crystal  space group  system  theory  cubic anharmonic force as a percentage of the harmonic force at classical thermal displacements  % of heat-carrying phonon scattering from 4ph processes  coherence contribution to lattice thermal conductivity in percent
monoclinic Gd₃O₃Sb  C2/m, No. 12  300 K  r2SCAN  17  12  9
perovskite CoF₃Na  -  300 K  r2SCAN+U  25  21  30